With r2SCAN+rVV10, we obtain for Cs2SnI5Br [I4mm] an E_hull of 6 meV per atom, an E_coh of 2.67 eV per atom, a crystallographic density Dx of 4.80 g/cm^3 and a formation energy per atom including spin-orbit coupling of -1.132 eV per atom.
Calculations on Bi2FeCrO6 [R3] with r2SCAN+U yield a phonon cut-off frequency ν_max of 676 cm^-1, a zone-center wavenumber νLO of the highest longitudinal mode of 676 cm^-1, a phonon band centre of 309 cm^-1, a first-moment Debye temperature of 592 K, a maximum phonon gap width Δω_max of 45 cm^-1 and a zero-point vibrational energy of 57.4 meV per atom.
Calculations on a vacant Sb site in Ba1 Nb1 O6 Sb1 [No. 163] (Δμ at the growth limit of lowest defect ΔHf) with r2SCAN with HSE06 band edges yield a formation energy in the 0 charge state with the Fermi level at the valence band maximum of 6.04 eV, a formation energy in the -1 charge state with the Fermi level at the valence band maximum of 8.27 eV, a formation energy in the -2 charge state with the Fermi level at the valence band maximum of 10.95 eV, a formation energy in the -3 charge state with the Fermi level at the valence band maximum of 14.16 eV, a formation energy in the -4 charge state with the Fermi level at the valence band maximum of 17.65 eV and a formation energy in the -5 charge state with the Fermi level at the valence band maximum of 21.14 eV.
Calculations on a vacant Si site in As4 Si1 Sn1 Zn2 [No. 82] (Δμ at the growth limit of lowest defect ΔHf) with r2SCAN with HSE06 band edges yield a ΔHf (EF = E_VBM + Eg/2) of 1.48 eV.
With r2SCAN+rVV10, we obtain for R-3m Sb2Te2Se(0001) on P63/mmc MoS2(0001) a work per unit area to separate the interface into two free surfaces of 0.282 J m⁻², a shortest interatomic distance across the interface of 3.58 Å and an interfacial dipole shift of -0.126 eV.
Calculations on Au1 Pd1 Ta1 [No. 44] with r2SCAN yield a Vzz(Ta) of -6.03 ×10²¹ V/m², a size of the Ta NMR quadrupolar coupling CQ of 462 MHz, a position of the highest-frequency peak in the tantalum NQR spectrum of 98.3 MHz and a Vzz(Pd) of -2.84 ×10²¹ V/m².
With r2SCAN+U, we obtain for Mg2MnSnO6 [R3] (at 600 K) a 50% quantile of the κL-weighted phonon frequency distribution for a 100 nm grain size of 105 cm^-1 and a 90% quantile of the κL-weighted phonon frequency distribution for a 100 nm grain size of 305 cm^-1.
With PBEsol, we obtain for ZrMoGe [I4/mmm] a B0 of 171 GPa.
Calculations on vanadium(IV) oxide sulfate [No. 75] with r2SCAN+U yield a max. atomic moment of 0.73 Bohr magnetons, a Js of 0.15 T and a min(E_non-FM) − EFM of 1 meV per magnetic atom.
Calculations on Au1 Ca1 La1 Ni1 [No. 38] with r2SCAN yield a perceptual lightness L* of 79, a color coordinate a* of 0.00, a b* of 3 and a colour coordinate C* (CIELAB) of 3.
With r2SCAN, we obtain for Ba4PtAg3 [Pmm2] an Ag–Ag nearest-neighbor distance of 2.92 Å, a Pt–Ag nearest-neighbor distance of 2.97 Å, a Ba–Pt nearest-neighbor distance of 3.29 Å and a Ba–Ag nearest-neighbor distance of 3.35 Å.
Calculations on Zr5Au3S [P63/mcm] with r2SCAN yield a total spin magnetization with SOC of 0.69 μB per formula unit.
With r2SCAN, we obtain for Pd3 Zr2 [No. 139] a λ_dip (reflectance) of 540 nm and a dip reflectance of 34 %.
Calculations on Ba1 Mg2 O7 Ti2 (110) [No. 44] (terminated by a half layer of O over Ba, from the bulk band edges) with HSE06 yield an E_vac − E_CBM of 0.93 eV.
Calculations on Fe1 Mn2 Se4 [No. 12] with r2SCAN yield a Js of 0.33 T and a P(EF) of 100 %.
With r2SCAN, we obtain for In1 Pd4 Ti5 [No. 47] an elastic modulus c44 of 74.6 GPa, an elastic modulus c55 of 26.4 GPa and an elastic modulus c66 of 83.0 GPa.